DFT results

Formula  Space group  Functional  Result  expt.
K2EuI4  Pbam  r²SCAN+rVV10  energy above hull 3 meV/atom; cohesive energy 3.20 eV/atom; density 4.03 g/cm³; formation energy with spin-orbit coupling -1.746 eV/atom  -
CuN₂H₆Br  C2/c  r²SCAN+rVV10  energy above hull 21 meV/atom; cohesive energy 3.36 eV/atom; density 2.71 g/cm³  -
C₉H₁₄N₂O₂  P1̄  r²SCAN+rVV10  energy above hull 102 meV/atom; cohesive energy 4.64 eV/atom; density 1.40 g/cm³  -
PbAs₂O₆  P3̄1m  r2SCAN meta-GGA  energy above hull 0.0 meV/atom; cohesive energy 4.24 eV/atom; density 6.57 g/cm³; formation energy with spin-orbit coupling -1.351 eV/atom  density = 6.42 g/cm³ (288 K)
TiGeF₆  Fm3̄m  r²SCAN+U  energy above hull 61 meV/atom; density 2.83 g/cm³  -
N₂H₈VO₈P₂  P4bm  r²SCAN+U+rVV10  energy above hull 14 meV/atom; density 2.37 g/cm³  -
Na₂OHCl  P2₁/m  r2SCAN meta-GGA  energy above hull 2 meV/atom; cohesive energy 3.43 eV/atom; density 2.17 g/cm³  -
CeGaSn2Cl8  P-1  r²SCAN+U  energy above hull 93 meV/atom; density 3.21 g/cm³  -